Simulation summary

According to PET-MAD-S 1.6 (machine-learned potential), Ge₂TaZr (space group Pmmm) has a cell volume (Z = 1) of 71.44 Å³.
According to hybrid DFT (HSE06), rhombohedral gadolinium oxyfluoride has a cell volume (hexagonal axes, 18 atoms) of 250.0 Å³ and a volume per atom of 13.89 Å³.
At the MACE-MPA-0 (machine-learned potential) level, MgMn₃SSeTe₂ (space group Pm) (remark: not the ground state) shows a cell volume of 228.9 Å³, a number of atoms in the cell of 8 and a volume per atom of 28.61 Å³.
At the DFT (r2SCAN) level, Au₃Cu₂Zr₃ (space group P6̄2m) shows a cell volume (8 atoms) of 143.9 Å³.
At the r2SCAN+rVV10 level, zinc telluride (ZnTe) (space group Cmcm) shows a cell volume (8 atoms) of 194.3 Å³.
At the vdW-DF-C09 level, sphalerite (zinc sulphide) shows a cell volume (Z = 4) of 159.1 Å³.
According to r2SCAN+SOC, CNP₂Ti₄ (space group P3̄m1) has a cell volume (Z = 1) of 98.95 Å³ and a volume per atom of 12.37 Å³.
According to DFT (r2SCAN), MgHf2 (space group I4/mmm) has a cell volume of 136.0 Å³ and a number of formula units Z of 2.
According to hybrid DFT (HSE06), AlIrZr (space group P6̄2m) has a cell volume of 154.5 Å³ and a number of formula units Z of 3.
According to DFT (PBE), Fe₄S₅Sb₃ (space group P1) has a cell volume (12 atoms) of 194.3 Å³ and a volume per atom of 16.19 Å³.
At the r2SCAN+rVV10 level, Cl₅CsPuRb₂ (space group Immm) shows a cell volume of 653.0 Å³, a number of formula units Z of 2 and a volume per atom of 36.28 Å³.
At the MACE-MPA-0+D3(BJ) (machine-learned potential) level, SiSe2 (space group Ibam) shows a cell volume of 342.6 Å³ and a number of atoms in the cell of 12.
At the DFT (PBEsol) level, In4P3Sb (space group I-42m) shows a cell volume of 439.1 Å³, a number of formula units Z of 2 and a volume per atom of 27.44 Å³.
At the rVV10 level, AsFSe (space group P2₁/m) shows a cell volume of 128.2 Å³ and a number of formula units Z of 2.
According to r2SCAN+rVV10, SnGe2O5 (space group Cmmm) has a cell volume (Z = 2) of 169.6 Å³ and a volume per atom of 10.60 Å³.
At the HSE03 level, V5Zn (space group Cmmm) shows a cell volume of 159.3 Å³, a number of atoms in the cell of 12 and a volume per atom of 13.27 Å³.
According to DFT (LDA), Mo₂ReW (space group P4/mmm) has a cell volume of 59.68 Å³ and a number of formula units Z of 1.
According to DFT (r2SCAN), Al2Te3 (space group R-3) has a cell volume (hexagonal axes, Z = 6) of 825.7 Å³ and a volume per atom of 27.52 Å³.
According to r2SCAN+U, Zn4TiO5 (space group Pmn21) has a cell volume of 237.6 Å³, a number of atoms in the cell of 20 and a volume per atom of 11.88 Å³.
According to r2SCAN+rVV10, C₈H₈S₄ (space group P2₁/c) has a cell volume of 938.4 Å³ and a number of formula units Z of 4.
According to DFT (LDA), In₂NP (space group P3m1) has a cell volume (8 atoms) of 156.5 Å³.
According to rSCAN, KNaRbSb (space group P6₃mc) has a cell volume (Z = 2) of 318.8 Å³.
According to hybrid DFT (HSE06), LaLu5Nb2O14 (space group C2/m) has a cell volume (Z = 2) of 570.0 Å³.
According to DFT (LDA), Ca₃FeN₃ (space group P6₃/m) has a cell volume of 207.4 Å³ and a number of atoms in the cell of 14.